Compound & Space group & Method & Remark & Result & measured \\
\hline
Zn$_2$Ni & Pnma & r2SCAN & - & E above hull 27 meV per atom; atomization energy per atom 2.73 eV per atom; total DOS at the Fermi energy 0.29 per eV per atom; γ$_{band}$ 2.04 mJ/(mol K²); volumetric mass density 8.55 g/cm3 & - \\
a-Fe$_{67}$Si$_{10}$B$_5$P$_{18}$ & - & r2SCAN & a learned potential made the glass & vibrational contribution to the entropy at 300 K 3.19 k_B per atom; energy of zero-point motion 44.3 meV per atom & - \\
ZrAuGa & F-43m & r2SCAN & - & lowest zone-center optical phonon frequency (negative if imaginary) 165.4 cm^-1; coefficient of linear expansion at 300 K averaged over the three principal axes 8.001 ×10⁻⁶ K⁻¹; mode-averaged Grüneisen parameter at T = 300 K 1.614; isobaric heat capacity at 300 K 72.15 J/(mol K); S(298.15 K) 106.41 J/(mol K) & - \\
Pt$_2$PuGeH & Cmcm & r2SCAN & - & E above hull 36 meV per atom; atomization energy per atom 4.91 eV per atom; total DOS at the Fermi energy 0.42 per eV per atom; γ$_{band}$ 4.95 mJ/(mol K²); volumetric mass density 14.75 g/cm3; heat of formation with spin-orbit effects included -0.707 eV per atom & - \\
Cu$_4$CoTa & F-43m & PBEsol+DMFT & - & coefficient of the T-linear term in the electronic heat capacity 4.734 mJ/(mol K²) & - \\
MgZrRh & P4/nmm & PBEsol+DMFT & - & coefficient of the T-linear term in the electronic heat capacity 3.924 mJ/(mol K²) & - \\
Ni$_7$Pt$_3$ & Amm2 & PBEsol+DMFT & - & coefficient of the T-linear term in the electronic heat capacity 109.4 mJ/(mol K²) & - \\
NbS2 & P63/mmc & PBEsol+DMFT & - & coefficient of the T-linear term in the electronic heat capacity 5.385 mJ/(mol K²) & NbS2 (phase not stated): Sommerfeld coefficient = 10.71 mJ/(mol K²) \\
Al$_3$La$_2$Ge$_4$ & Cmce & r2SCAN & - & E above hull 41 meV per atom; atomization energy per atom 4.34 eV per atom; total DOS at the Fermi energy 0.31 per eV per atom; γ$_{band}$ 6.57 mJ/(mol K²); volumetric mass density 5.75 g/cm3 & - \\
Ni$_3$CoLu$_2$ & R-3m & PBEsol+DMFT & - & coefficient of the T-linear term in the electronic heat capacity 28.932 mJ/(mol K²) & - \\
FeLaC$_2$ & Amm2 & r2SCAN & - & E above hull 29 meV per atom; atomization energy per atom 6.17 eV per atom; total DOS at the Fermi energy 0.019 per eV per atom; γ$_{band}$ 0.16 mJ/(mol K²); volumetric mass density 6.37 g/cm3 & - \\
Sn$_3$Ag$_2$Ba$_3$ & Cmcm & r2SCAN & - & E above hull 52 meV per atom; atomization energy per atom 3.30 eV per atom; total DOS at the Fermi energy 0.67 per eV per atom; γ$_{band}$ 12.56 mJ/(mol K²); volumetric mass density 6.00 g/cm3; heat of formation with spin-orbit effects included -0.600 eV per atom & - \\